Simulation summary

| compound | space group | functional | result |
|---|---|---|---|
| triclinic CaPdO5As | #2 | DFT-r2SCAN | electrons per atom (filled shells, Pd 4d) 8.2; band centre from the valence band top (filled shells, Pd 4d) -3.00 eV; electrons per atom (filled shells, As 4s) 0.5; band centre from the valence band top (filled shells, As 4s) -9.74 eV; electrons per atom (filled shells, As 4p) 1.2; band centre from the valence band top (filled shells, As 4p) -6.06 eV |
| Mg3CdO4 | Pmn21 | DFT-r2SCAN | electrons per atom (filled shells, Cd 4d) 10; band centre from the valence band top (filled shells, Cd 4d) -6.00 eV; electrons per atom (filled shells, O 2p) 5.5; band centre from the valence band top (filled shells, O 2p) -1.38 eV |
| mullite-type Al4Bi2O9 | - | DFT-r2SCAN | electrons per atom (filled shells, Bi 6s) 1.7; band centre from the valence band top (filled shells, Bi 6s) -7.96 eV; electrons per atom (filled shells, Bi 6p) 1.4; band centre from the valence band top (filled shells, Bi 6p) -3.43 eV; electrons per atom (filled shells, Al 3p) 0.7; band centre from the valence band top (filled shells, Al 3p) -3.72 eV |
| Na2Co2(C2O4)3·2H2O | P21/c | r2SCAN+U+rVV10 | electrons per atom (filled shells, O 2p) 4.8; band centre from the valence band top (filled shells, O 2p) -4.01 eV |
| orthorhombic Ga3Mn2Nb3 | #71 | DFT-r2SCAN | electrons per atom (filled shells, Ga 4p) 2.3; band centre from the Fermi level (filled shells, Ga 4p) -3.39 eV |
| orthorhombic Ga4Pd3Y2 | #64 | DFT-r2SCAN | electrons per atom (filled shells, Ga 4p) 2.2; band centre from the Fermi level (filled shells, Ga 4p) -2.96 eV |
| monoclinic AuGeBi | #5 | r2SCAN+rVV10 | electrons per atom (filled shells, Au 5d) 9.6; band centre from the Fermi level (filled shells, Au 5d) -4.76 eV; electrons per atom (filled shells, Ge 4s) 1.5; band centre from the Fermi level (filled shells, Ge 4s) -8.52 eV; electrons per atom (filled shells, Ge 4p) 2.7; band centre from the Fermi level (filled shells, Ge 4p) -3.17 eV |
| cubic InBiSr2O6 | #201 | DFT-r2SCAN | electrons per atom (filled shells, Bi 6s) 0.9; band centre from the valence band top (filled shells, Bi 6s) -8.45 eV; electrons per atom (filled shells, Bi 6p) 1.1; band centre from the valence band top (filled shells, Bi 6p) -3.75 eV; electrons per atom (filled shells, In 5s) 0.5; band centre from the valence band top (filled shells, In 5s) -5.23 eV |
| La3As2O7Br | P42/mnm | DFT-r2SCAN | electrons per atom (filled shells, As 4p) 1.8; band centre from the valence band top (filled shells, As 4p) -3.86 eV; electrons per atom (filled shells, O 2p) 4.8; band centre from the valence band top (filled shells, O 2p) -2.97 eV; electrons per atom (filled shells, Br 4p) 5.4; band centre from the valence band top (filled shells, Br 4p) -2.49 eV |
| hexagonal AlNi8Gd3 | #194 | DFT-r2SCAN | electrons per atom (filled shells, Gd 5d) 2.4; band centre from the Fermi level (filled shells, Gd 5d) -2.65 eV; electrons per atom (filled shells, Gd 4f) 7.1; band centre from the Fermi level (filled shells, Gd 4f) -4.83 eV; electrons per atom (filled shells, Ni 3d) 8.8; band centre from the Fermi level (filled shells, Ni 3d) -1.88 eV |
| tetragonal NH4I | #129 | r2SCAN+rVV10 | electrons per atom (filled shells, N 2p) 4.2; band centre from the valence band top (filled shells, N 2p) -8.58 eV; electrons per atom (filled shells, H 1s) 0.5; band centre from the valence band top (filled shells, H 1s) -8.58 eV; electrons per atom (filled shells, I 5p) 5.7; band centre from the valence band top (filled shells, I 5p) -0.93 eV |
| trigonal Mn2RbCs3I8 | #164 | r2SCAN+U+rVV10 | electrons per atom (filled shells, Cs 5p) 6.0; band centre from the valence band top (filled shells, Cs 5p) -7.73 eV; electrons per atom (filled shells, Rb 4p) 6.0; band centre from the valence band top (filled shells, Rb 4p) -10.02 eV; electrons per atom (filled shells, Mn 3d) 5.3; band centre from the valence band top (filled shells, Mn 3d) -3.38 eV |
| tetragonal SnAl4Zn3Ca2 | #115 | DFT-r2SCAN | electrons per atom (filled shells, Zn 3d) 9.9; band centre from the Fermi level (filled shells, Zn 3d) -7.76 eV; electrons per atom (filled shells, Al 3p) 2.9; band centre from the Fermi level (filled shells, Al 3p) -2.98 eV; electrons per atom (filled shells, Sn 5s) 1.3; band centre from the Fermi level (filled shells, Sn 5s) -8.33 eV |
| orthorhombic CsNa2Y2BO11P2 | #63 | DFT-r2SCAN | electrons per atom (filled shells, P 3p) 1.0; band centre from the valence band top (filled shells, P 3p) -4.60 eV; electrons per atom (filled shells, O 2p) 5.0; band centre from the valence band top (filled shells, O 2p) -2.22 eV |
| monoclinic Au2Na3KAs2 | #6 | DFT-r2SCAN | electrons per atom (filled shells, As 4p) 4.4; band centre from the valence band top (filled shells, As 4p) -1.78 eV |
| orthorhombic Pd2Mg5La | #71 | DFT-r2SCAN | electrons per atom (filled shells, La 5d) 2.4; band centre from the Fermi level (filled shells, La 5d) -1.80 eV; electrons per atom (filled shells, La 4f) 0.2; band centre from the Fermi level (filled shells, La 4f) -1.59 eV; electrons per atom (filled shells, Pd 4d) 9.6; band centre from the Fermi level (filled shells, Pd 4d) -3.36 eV |
| trigonal CoRbTeO6 | #149 | r2SCAN+U | electrons per atom (filled shells, Rb 4p) 6.0; band centre from the valence band top (filled shells, Rb 4p) -7.82 eV; electrons per atom (filled shells, Co 3d) 6.8; band centre from the valence band top (filled shells, Co 3d) -4.29 eV; electrons per atom (filled shells, Te 5s) 0.7; band centre from the valence band top (filled shells, Te 5s) -8.98 eV |
| monoclinic PbBa2B2S6 | #12 | r2SCAN+rVV10 | electrons per atom (filled shells, S 3p) 4.8; band centre from the valence band top (filled shells, S 3p) -2.51 eV |
| monoclinic Nb2MgPb3O9 | #8 | DFT-r2SCAN | electrons per atom (filled shells, O 2p) 4.9; band centre from the valence band top (filled shells, O 2p) -2.61 eV |
| NaSmCl4 | P-1 | r2SCAN+rVV10 | electrons per atom (filled shells, Sm 5d) 1.6; electrons per atom (filled shells, Cl 3p) 5.5; band centre from the valence band top (filled shells, Cl 3p) -1.29 eV |
| CaLaCo | Cmcm | DFT-r2SCAN | electrons per atom (filled shells, La 5d) 2.4; band centre from the Fermi level (filled shells, La 5d) -1.60 eV; electrons per atom (filled shells, La 4f) 0.2; band centre from the Fermi level (filled shells, La 4f) -1.37 eV; electrons per atom (filled shells, Co 3d) 7.8; band centre from the Fermi level (filled shells, Co 3d) -2.17 eV |
| SmFeC2 | Amm2 | DFT-r2SCAN | electrons per atom (filled shells, Sm 5d) 2.0; band centre from the Fermi level (filled shells, Sm 5d) -3.33 eV; electrons per atom (filled shells, Fe 3d) 6.6; band centre from the Fermi level (filled shells, Fe 3d) -2.58 eV; electrons per atom (filled shells, C 2p) 3.3; band centre from the Fermi level (filled shells, C 2p) -4.89 eV |
| rhombohedral RhNi3Rb2F12 | #166 | r2SCAN+U | electrons per atom (filled shells, F 2p) 5.7; band centre from the Fermi level (filled shells, F 2p) -3.83 eV |
| La2Au4Ge3Sb | P-4m2 | DFT-r2SCAN | electrons per atom (filled shells, Sb 5p) 3.4; band centre from the Fermi level (filled shells, Sb 5p) -3.85 eV |